When InSiO3 in P-31m is calculated with r2SCAN, harmonic, the edge wavenumber ratio ν_high/ν_low for the first gap in the r2SCAN lattice vibration spectrum (1 in the absence of a gap) is 1.02, the phonon zero-point energy computed with the r2SCAN functional is 85.9 meV atom⁻¹ and the entropy of lattice vibrations at 298 K at the r2SCAN level is 75.5 J/(mol K).
When a-Zn25.8Mg12.9Al9.1O52.3 is calculated with r2SCAN+rVV10 (remark: a learned potential made the glass), the vibrational entropy at 300 K is 2.36 k_B per atom and the zero point energy EZP is 68.8 meV atom⁻¹.
We ran r²SCAN on ScFe2RuC in P4/mmm and found that its distance to the convex hull is 145 meV atom⁻¹, its energy of cohesion is 5.61 eV per atom, its Fermi-level density of states is 0.34 per eV per atom, its Sommerfeld parameter γ from the bare DOS at EF is 4.05 mJ/(mol K²) and its mass density is 7.21 g cm⁻³.
When Ba2EuNpO6 in P21/c, no. 14 is calculated with r²SCAN, the distance to the convex hull is 0.0 meV atom⁻¹, the energy of cohesion is 6.06 eV per atom, the Fermi-level density of states is 0.40 per eV per atom, the Sommerfeld parameter γ from the bare DOS at EF is 9.4 mJ/(mol K²), the mass density is 7.49 g cm⁻³ and the energy of formation including the spin-orbit interaction is -3.313 eV per atom.
We ran r²SCAN on Zr4AlGe in I422, no. 97 and found that its distance to the convex hull is 3 meV atom⁻¹, its energy of cohesion is 5.64 eV per atom, its Fermi-level density of states is 0.75 per eV per atom, its Sommerfeld parameter γ from the bare DOS at EF is 10.56 mJ/(mol K²) and its mass density is 6.28 g cm⁻³.
When Ba5Ga6 in P63/mcm, no. 193 is calculated with r²SCAN, the distance to the convex hull is 0.0 meV atom⁻¹, the energy of cohesion is 2.99 eV per atom, the Fermi-level density of states is 0.08 per eV per atom, the Sommerfeld parameter γ from the bare DOS at EF is 2.0 mJ/(mol K²) and the mass density is 4.83 g cm⁻³.
We ran PBEsol+DMFT on CuAg3V4O12 in Immm, no. 71 and found that its electronic specific heat coefficient is 51.94 mJ/(mol K²).
When germanium selenide (GeSe) in Cmcm, no. 63 is calculated with r2SCAN+D4, harmonic, the edge wavenumber ratio ν_high/ν_low for the first gap in the r2SCAN lattice vibration spectrum (1 in the absence of a gap) is 1, the phonon zero-point energy computed with the r2SCAN functional is 30.2 meV atom⁻¹ and the entropy of lattice vibrations at 298 K at the r2SCAN level is 76.0 J/(mol K). As measured, GeSe (Pnma) has a standard entropy of 18.9 cal/(mol K) (298 K).
We ran r²SCAN on ZnSiTeO6 in P-31c, no. 163 and found that its heat capacity at constant volume (50 K) is 17.1 J/(mol K), its heat capacity at constant volume (100 K) is 49.5 J/(mol K), its heat capacity at constant volume (200 K) is 108.9 J/(mol K), its heat capacity at constant volume (298 K) is 150.3 J/(mol K), its heat capacity at constant volume (600 K) is 199.8 J/(mol K) and its heat capacity at constant volume (1000 K) is 215.1 J/(mol K).
When PdNi2Al in P4/mmm, no. 123 is calculated with PBEsol+DMFT, the electronic specific heat coefficient is 22.424 mJ/(mol K²).
We ran r²SCAN on Pd12ZnBi3 in P4/mmm, no. 123 and found that its distance to the convex hull is 3 meV atom⁻¹, its energy of cohesion is 3.87 eV per atom, its Fermi-level density of states is 0.25 per eV per atom, its Sommerfeld parameter γ from the bare DOS at EF is 9.3 mJ/(mol K²), its mass density is 12.35 g cm⁻³ and its energy of formation including the spin-orbit interaction is -0.230 eV per atom.
When Ti2Cu in Fmmm, no. 69 is calculated with PBEsol+DMFT, the electronic specific heat coefficient is 3.888 mJ/(mol K²).
When NiTlSe in C2/m is calculated with PBEsol+DMFT, the electronic specific heat coefficient is 2.625 mJ/(mol K²).
When Ac5Mo2O12 in C2/m, no. 12 is calculated with r2SCAN+U, the distance to the convex hull is 7 meV atom⁻¹, the Fermi-level density of states is 0.06 per eV per atom, the Sommerfeld parameter γ from the bare DOS at EF is 2.9 mJ/(mol K²), the mass density is 7.83 g cm⁻³ and the energy of formation including the spin-orbit interaction is -3.222 eV per atom.
We ran r2SCAN+U on MnSc2CrO6 in P21/c and found that its heat capacity at constant volume (50 K) is 14 J/(mol K), its heat capacity at constant volume (100 K) is 58 J/(mol K), its heat capacity at constant volume (200 K) is 141 J/(mol K), its heat capacity at constant volume (298 K) is 186 J/(mol K), its heat capacity at constant volume (600 K) is 230 J/(mol K) and its heat capacity at constant volume (1000 K) is 242 J/(mol K).
When MnCo5Ga4 in P4/mmm, no. 123 is calculated with r²SCAN, the heat capacity at constant volume (50 K) is 39 J/(mol K), the heat capacity at constant volume (100 K) is 132 J/(mol K), the heat capacity at constant volume (200 K) is 208 J/(mol K), the heat capacity at constant volume (298 K) is 230 J/(mol K), the heat capacity at constant volume (600 K) is 244 J/(mol K) and the heat capacity at constant volume (1000 K) is 248 J/(mol K).
When MoRh2Ir in Cmcm, no. 63 is calculated with r²SCAN, the distance to the convex hull is 3 meV atom⁻¹, the energy of cohesion is 6.21 eV per atom, the Fermi-level density of states is 0.73 per eV per atom, the Sommerfeld parameter γ from the bare DOS at EF is 6.92 mJ/(mol K²), the mass density is 14.52 g cm⁻³ and the energy of formation including the spin-orbit interaction is -0.301 eV per atom.
When BiGaO3 in Pmc21, no. 26 is calculated with r²SCAN, the phonon entropy Sph(50 K) is 12.0 J/(mol K), the phonon entropy Sph(100 K) is 34.0 J/(mol K), the phonon entropy Sph(200 K) is 78.5 J/(mol K), the phonon entropy Sph(298 K) is 115.0 J/(mol K), the phonon entropy Sph(600 K) is 191.5 J/(mol K) and the phonon entropy Sph(1000 K) is 253.0 J/(mol K).
We ran r²SCAN on LaZn3N3 in P63/mmc, no. 194 and found that its phonon entropy Sph(50 K) is 16.1 J/(mol K), its phonon entropy Sph(100 K) is 54.6 J/(mol K), its phonon entropy Sph(200 K) is 124.6 J/(mol K), its phonon entropy Sph(298 K) is 179.2 J/(mol K), its phonon entropy Sph(600 K) is 290.5 J/(mol K) and its phonon entropy Sph(1000 K) is 377.3 J/(mol K).
When ZnSc2GeO6 in R3, no. 146 is calculated with r²SCAN, the phonon entropy Sph(50 K) is 8 J/(mol K), the phonon entropy Sph(100 K) is 36 J/(mol K), the phonon entropy Sph(200 K) is 108 J/(mol K), the phonon entropy Sph(298 K) is 175 J/(mol K), the phonon entropy Sph(600 K) is 323 J/(mol K) and the phonon entropy Sph(1000 K) is 445 J/(mol K).
We ran r²SCAN on ScCoAl5 in P4/mmm and found that its distance to the convex hull is 0.0 meV atom⁻¹, its energy of cohesion is 4.29 eV per atom, its Fermi-level density of states is 0.30 per eV per atom, its Sommerfeld parameter γ from the bare DOS at EF is 4.97 mJ/(mol K²) and its mass density is 3.55 g cm⁻³.
We ran r2SCAN, quasi-harmonic to first order, at constant pressure, with the electrons' part, if any on Ca2Pd3O8 in C2/m, no. 12 and found that its heat capacity at constant pressure at 300 K (r2SCAN) is 244 J/(mol K).
When Ca2MgZn in Cmcm, no. 63 is calculated with r²SCAN, the distance to the convex hull is 11 meV atom⁻¹, the energy of cohesion is 2.00 eV per atom, the Fermi-level density of states is 0.71 per eV per atom, the Sommerfeld parameter γ from the bare DOS at EF is 6.72 mJ/(mol K²) and the mass density is 2.52 g cm⁻³.
When Co4Ni4N in I4/mmm, no. 139 is calculated with PBEsol+DMFT, the electronic specific heat coefficient is 137.61 mJ/(mol K²).